Ca₂BiF (P2₁/c, no. 14), inner-shell 2p electrons of Ca atoms, reference: calcium, in space group 225
functional: r²SCAN
binding energy from the valence band top: 346.32 eV
binding energy shift: 0.12 eV
initial state part of the shift: -0.96 eV
screening part of the shift: 1.07 eV

tetragonal barium titanium oxide (P4mm, no. 99), inner-shell 1s electrons of O atoms
functional: HSE
binding energy from the valence band top: 526.39 eV

WMo₃S₈ (P6̄m2, no. 187), inner-shell 2p electrons of S atoms, reference: 2H-TaS2, in space group 194
functional: r²SCAN
binding energy from the valence band top: 161.91 eV
binding energy shift: 1.10 eV
initial state part of the shift: 0.85 eV
screening part of the shift: 0.24 eV

Ba₄P₂O (Cmce, no. 64), inner-shell 2p electrons of P atoms, reference: CoP, in space group 62
functional: r²SCAN
binding energy from the valence band top: 126.32 eV
binding energy shift: -3.18 eV
initial state part of the shift: -3.53 eV
screening part of the shift: 0.35 eV

Cu₂HgSiS₄ (Pmn2₁, no. 31), inner-shell 2p3/2 electrons of Cu atoms
functional: HSE
binding energy from the valence band top: 929.41 eV

cuprite (dicopper oxide), inner-shell 1s electrons of O atoms, reference: IrO2, in space group 136
functional: r²SCAN
binding energy from the valence band top: 530.92 eV
binding energy shift: 0.92 eV
initial state part of the shift: 0.10 eV
screening part of the shift: 0.82 eV

cubic pyrochlore calcium pyroniobate, inner-shell 1s electrons of O atoms
functional: HSE
binding energy from the valence band top: 527.44 eV

MgScGaS₄ (Pnma, no. 62), inner-shell 2p3/2 electrons of Sc atoms
functional: HSE
binding energy from the valence band top: 399.14 eV

W₃MoSe₈ (P6̄m2, no. 187), inner-shell 4f7/2 electrons of W atoms
functional: HSE
binding energy from the valence band top: 31.40 eV

Zn₄TeSe₃ (P4̄3m, no. 215), inner-shell 3d electrons of Te atoms, reference: NiTe2, in space group 164
functional: r²SCAN
binding energy from the valence band top: 572.00 eV
binding energy shift: -0.62 eV
initial state part of the shift: -1.77 eV
screening part of the shift: 1.15 eV

copper zinc silicon selenide (Pmn2₁, no. 31), inner-shell 3d electrons of Se atoms, reference: 2H-NbSe2, in space group 194
functional: r²SCAN
binding energy from the valence band top: 54.68 eV
binding energy shift: 1.58 eV
initial state part of the shift: 0.90 eV
screening part of the shift: 0.68 eV

In₆WO₁₂ (R3̄, no. 148), inner-shell 1s electrons of O atoms
functional: HSE
binding energy from the valence band top: 526.31 eV

Zn₃Se₂S (Cc, no. 9), inner-shell 2p3/2 electrons of Zn atoms
functional: HSE
binding energy from the valence band top: 1018.14 eV

hexagonal InGaO₃ (P6₃/mmc, no. 194), inner-shell 1s electrons of O atoms, reference: IrO2, in space group 136
functional: r²SCAN
binding energy from the valence band top: 528.21 eV
binding energy shift: -1.79 eV
initial state part of the shift: -3.36 eV
screening part of the shift: 1.56 eV

nickel monoxide (Fm3̄m, no. 225), inner-shell 2p electrons of Ni atoms, reference: NiAl, in space group 221
functional: r²SCAN
binding energy from the valence band top: 853.09 eV
binding energy shift: 0.29 eV
initial state part of the shift: -0.76 eV
screening part of the shift: 1.05 eV

luzonite-type In₃GaAs₄ (P4̄3m, no. 215), inner-shell 2p electrons of Ga atoms, reference: gallium, in space group 64
functional: r²SCAN
binding energy from the valence band top: 1116.67 eV
binding energy shift: 0.27 eV
initial state part of the shift: -0.29 eV
screening part of the shift: 0.56 eV

indium(II) sulfide (I4/mmm, no. 139), inner-shell 3d electrons of In atoms, reference: indium, in space group 139
functional: r²SCAN
binding energy from the valence band top: 444.31 eV
binding energy shift: 0.41 eV
initial state part of the shift: -0.24 eV
screening part of the shift: 0.64 eV

Li₄Ta₃NbO₁₂ (R3, no. 146), inner-shell 3d electrons of Nb atoms, reference: niobium, in space group 229
functional: r²SCAN
binding energy from the valence band top: 204.53 eV
binding energy shift: 2.23 eV
initial state part of the shift: 0.41 eV
screening part of the shift: 1.82 eV

C₁₄H₁₈Ag₂I₄N₂ (P1̄, no. 2), inner-shell 1s electrons of N atoms
functional: HSE
binding energy from the valence band top: 400.29 eV

La4Ti3O12 (R-3), O 1s core level, reference: IrO2, in space group 136
functional: r²SCAN
binding energy from the valence band top: 527.47 eV
binding energy shift: -2.53 eV
initial state part of the shift: -3.66 eV
screening part of the shift: 1.12 eV

orthorhombic tritantalum pentanitride, inner-shell 4f electrons of Ta atoms, reference: tantalum, in space group 229
functional: r²SCAN
binding energy from the valence band top: 23.68 eV
binding energy shift: 2.08 eV
initial state part of the shift: 0.96 eV
screening part of the shift: 1.12 eV

Sr2TmNbO6 (Imm2), Sr 3d5/2 core level
functional: HSE
binding energy from the valence band top: 130.75 eV

TiSn₂O₄ (P4₂/mbc, no. 135), inner-shell 3d electrons of Sn atoms, reference: white tin, in space group 141
functional: r²SCAN
binding energy from the valence band top: 485.39 eV
binding energy shift: 0.49 eV
initial state part of the shift: -0.99 eV
screening part of the shift: 1.48 eV

Ag₃TaS₄ (P4̄3m, no. 215), inner-shell 2p electrons of S atoms, reference: 2H-TaS2, in space group 194
functional: r²SCAN
binding energy from the valence band top: 161.55 eV
binding energy shift: 0.74 eV
initial state part of the shift: 0.13 eV
screening part of the shift: 0.61 eV